Calculated properties

When monoclinic CGa2Mn2Sc2 (space group C2/m, #12) is calculated with DFT-r2SCAN, the conventional cell volume (14 atoms) is 201.2 Å³.
When K3Na6AsP2 (space group Immm) is calculated with PET-OMat-S (machine-learned potential), the unit cell volume is 590.8 Å³ and the number of atoms in the cell is 24.
We ran DFT-PBE on trigonal CoCuGa3 (space group P3m1, #156) and found that its volume of the unit cell (Z = 1) is 73.34 Å³.
When CuIn4AlSe8 (space group P-42m) is calculated with PET-OMAD-S (machine-learned potential), the cell volume V is 372.5 Å³, the number of atoms in the cell is 14 and the volume per atom is 26.61 Å³.
We ran DFT-r2SCAN on orthorhombic ordered ScZr1.5Ti1.5P2 (space group Pmm2, #25) and found that its conventional cell volume is 205.2 Å³ and its number of atoms in the cell is 12.
When rhombohedral Al3Au2In2Sb7 (space group R3m, #160) is calculated with PET-OMat-S (machine-learned potential), the cell volume V (hexagonal axes) is 1335 Å³ and the number of formula units Z is 3.
When orthorhombic As3Ga2In (space group Imm2, #44) is calculated with PET-OMat-S (machine-learned potential), the volume of the conventional unit cell (Z = 2) is 307.9 Å³ and the volume per atom is 25.66 Å³.
When Tl2Ge2S5 (space group C2/c) is calculated with DFT-r2SCAN, the conventional cell volume (Z = 8) is 1965 Å³ and the volume per atom is 27.29 Å³.